Computed values

| formula | symmetry | functional | MLIP-predicted specific heat at constant pressure at room temperature [J/(mol K)] |
|---|---|---|---|
| tetragonal RbCrF3 perovskite | - | PET-OMat, quasi-harmonic to first order, at constant pressure (on a structure that the potential relaxed and DFT didn't) | 122.0 |
| AlRuReO6 | P42nm | PET-OMAD, quasi-harmonic to first order, at constant pressure (on a structure that the potential relaxed and DFT didn't) | 160.2 |
| HoTlIn6 | P4/mmm, tetragonal | a learned potential, quasi-harmonic to first order, at constant pressure, on a structure that the potential relaxed and DFT didn't | 205.6 |
| Ca3PdAu2Zn3 | P-62m, hexagonal | PET-OMAD, quasi-harmonic to first order, at constant pressure (on a structure that the potential relaxed and DFT didn't) | 224.1 |
| LiCoF4 | Cmmm, orthorhombic | PET-OMat, quasi-harmonic to first order, at constant pressure, on a structure that the potential relaxed and DFT didn't | 132.6 |
| MgRh5Hg2B2 | P4/mbm, tetragonal | a learned potential, quasi-harmonic to first order, at constant pressure, on a structure that the potential relaxed and DFT didn't | 229 |
| Ca2Pd3Ge4 | Cmcm, orthorhombic | a learned potential, quasi-harmonic to first order, at constant pressure, on a structure that the potential relaxed and DFT didn't | 219.6 |
| NiZnGe | F-43m | a learned potential, quasi-harmonic to first order, at constant pressure, on a structure that the potential relaxed and DFT didn't | 72.3 |
| AcPO4 | Cmcm, orthorhombic | PET-OMat, quasi-harmonic to first order, at constant pressure (on a structure that the potential relaxed and DFT didn't) | 105.6 |
| ZrAs | Fm-3m, cubic | PET-OMat, quasi-harmonic to first order, at constant pressure (on a structure that the potential relaxed and DFT didn't) | 49.0 |
| Li2Mg5Cu | P4/mmm, tetragonal | a learned potential, quasi-harmonic to first order, at constant pressure, on a structure that the potential relaxed and DFT didn't | 188.0 |
| CaPtAs | I41md, tetragonal | PET-OMAD, quasi-harmonic to first order, at constant pressure (on a structure that the potential relaxed and DFT didn't) | 73.8 |
| BaRh2Si2 | I4/mmm, tetragonal | PET-OMAD, quasi-harmonic to first order, at constant pressure (on a structure that the potential relaxed and DFT didn't) | 115.0 |
| SrS3 | Pc, monoclinic | PET-OMAD, quasi-harmonic to first order, at constant pressure (on a structure that the potential relaxed and DFT didn't) | 92.4 |
| half-Heusler TaFeSb | - | PET-OMAD, quasi-harmonic to first order, at constant pressure (on a structure that the potential relaxed and DFT didn't) | 70.2 |
| Ba2H3I | P-3m1, trigonal | PET-OMAD, quasi-harmonic to first order, at constant pressure (on a structure that the potential relaxed and DFT didn't) | 112.8 |
| Zr5CdBi3 | P63/mcm, hexagonal | a learned potential, quasi-harmonic to first order, at constant pressure, on a structure that the potential relaxed and DFT didn't | 219.6 |
| SrPdAg | Imm2, orthorhombic | PET-OMAD, quasi-harmonic to first order, at constant pressure (on a structure that the potential relaxed and DFT didn't) | 75.9 |
| ScZr2Ga | P4/mmm, tetragonal | PET-OMat, quasi-harmonic to first order, at constant pressure (on a structure that the potential relaxed and DFT didn't) | 96.8 |
| shandite-type Pd3Tl2S2 | - | PET-OMAD, quasi-harmonic to first order, at constant pressure (on a structure that the potential relaxed and DFT didn't) | 172.9 |
| Li2NiMnO4 | P2/m, monoclinic | a learned potential, quasi-harmonic to first order, at constant pressure, on a structure that the potential relaxed and DFT didn't | 153.6 |
| Cs2Nb3Sn5Br | R-3m, rhombohedral | a learned potential, quasi-harmonic to first order, at constant pressure, on a structure that the potential relaxed and DFT didn't | 274 |
| K4Zn3Ga2Sb3 | P-6m2, hexagonal | PET-OMAD, quasi-harmonic to first order, at constant pressure (on a structure that the potential relaxed and DFT didn't) | 301 |
| LiBiF6 | R-3, rhombohedral | a learned potential, quasi-harmonic to first order, at constant pressure, on a structure that the potential relaxed and DFT didn't | 172.8 |